Simulation summary

Pb4GeSn3 (Amm2) was studied in DFT-HSE06, where its unit cell volume equals 587.2 Å³ and its number of formula units Z equals 2.

Within HSE03+SOC, CoCuSn2 (P-3m1) is found to have a unit cell volume (4 atoms) of 70.53 Å³.

Within r²SCAN+rVV10, monoclinic SnTeS4 (No. 10) is found to have a conventional cell volume (6 atoms) of 143.7 Å³.

Within DFT-r2SCAN, hexagonal SrCuAs (No. 194) is found to have a cell volume V (Z = 2) of 133.8 Å³ and a volume per atom of 22.30 Å³.

Within r²SCAN+D3(BJ)-ATM, monoclinic RbHTe (No. 11) is found to have a conventional cell volume of 203.1 Å³ and a number of atoms in the cell of 6.

Within DFT (LDA), LiYSe2 (R-3m) is found to have a volume of the unit cell (hexagonal axes) of 259.2 Å³ and a number of atoms in the cell of 12.

tetragonal In5N2As3 (No. 119) was studied in PET-OMat-S (machine-learned potential), where its unit-cell volume equals 465.9 Å³, its number of formula units Z equals 2 and its volume per atom equals 23.29 Å³.

Within Stillinger-Weber (force field), orthorhombic Zn2CdTe3 (No. 36) is found to have a volume of the unit cell of 723.6 Å³, a number of formula units Z of 4 and a volume per atom of 30.15 Å³.

Within DFT-PBEsol, tetragonal Al2PN (No. 123) is found to have a volume of the conventional unit cell (Z = 1) of 49.68 Å³.

tetragonal Hf2TiNbN4 (No. 123) was studied in DFT-r2SCAN, where its volume of the conventional unit cell equals 87.52 Å³, its number of atoms in the cell equals 8 and its volume per atom equals 10.94 Å³.

tetragonal Ca8Mg7Ni2 (No. 139) was studied in DFT-r2SCAN, where its volume of the unit cell (34 atoms) equals 981.9 Å³.

monoclinic Bi2Sb2SeSTe4 (No. 10) was studied in r²SCAN+D3(BJ), where its cell volume V (10 atoms) equals 313.9 Å³.

rhombohedral AcZnAsO (No. 166) was studied in DFT-HSE06, where its unit cell volume (hexagonal axes) equals 502.6 Å³ and its number of atoms in the cell equals 24.

monoclinic LaSc4InN6 (No. 12) was studied in DFT-PBEsol, where its cell volume (Z = 2) equals 303.3 Å³ and its volume per atom equals 12.64 Å³.

Within r²SCAN+rVV10, tetragonal Ca2CdSnTe4 (No. 123) is found to have a unit cell volume (8 atoms) of 247.7 Å³.

Within DFT-r2SCAN, orthorhombic Na2CuBr4 (No. 65) is found to have a cell volume (Z = 2) of 386.8 Å³.

Within r²SCAN+rVV10, trigonal Ca2TeI2 (No. 164) is found to have a cell volume V of 185.2 Å³ and a number of formula units Z of 1.

Within r²SCAN+U, perovskite ScVO3 is found to have a conventional cell volume (Z = 4) of 206.6 Å³.

monoclinic Ca2Si2AsP3 (No. 5) was studied in DFT-HSE06, where its cell volume V equals 356.3 Å³ and its number of formula units Z equals 2.

hexagonal Ag3Au3Sn2 (No. 187) was studied in DFT-PBEsol, where its cell volume (8 atoms) equals 146.8 Å³.

Within PET-MAD-S 1.6 (machine-learned potential), marcasite FeTe2 (Pnnm) is found to have a unit cell volume of 127.1 Å³ and a number of atoms in the cell of 6.

cubic WAu (No. 221) was studied in TPSS, where its volume of the unit cell (Z = 1) equals 33.26 Å³ and its volume per atom equals 16.63 Å³.

Within HSEsol, orthorhombic CsGeOF (No. 33) is found to have a cell volume V (Z = 4) of 397.8 Å³ and a volume per atom of 24.86 Å³.

orthorhombic Cd2ZnTe3 (No. 44) was studied in PET-MAD-S 1.6+D3(BJ) (machine-learned potential), where its cell volume V (Z = 2) equals 386.0 Å³.

Within DFT-r2SCAN, orthorhombic Ba7Mg2Au2 (No. 65) is found to have a conventional cell volume of 1035 Å³ and a number of formula units Z of 2.

tetragonal CuCd2GaO4 (No. 121) was studied in r²SCAN+rVV10, where its cell volume V (Z = 2) equals 219.2 Å³.

Within DFT-PBEsol, CsTe2O6 (R-3m) is found to have a conventional cell volume (hexagonal axes, 54 atoms) of 855.9 Å³ and a volume per atom of 15.85 Å³.

CuO (P42/mmc) was studied in DFT-r2SCAN, where its conventional cell volume (Z = 2) equals 43.18 Å³.

24R-SiC was studied in PET-OMAD-S (machine-learned potential), where its cell volume V (hexagonal axes, 48 atoms) equals 496.7 Å³.

Within r²SCAN+D3(BJ), monoclinic Sc2Bi2Sb2Te9 (No. 8) is found to have a conventional cell volume (30 atoms) of 986.8 Å³.

Within DFT-PBE, tetragonal Hg2ZnS3 (No. 119) is found to have a cell volume of 296.1 Å³ and a number of atoms in the cell of 12.

Within DFT-PBEsol, monoclinic Cs2TiCl4Br2 (No. 12) is found to have a volume of the conventional unit cell (18 atoms) of 545.7 Å³.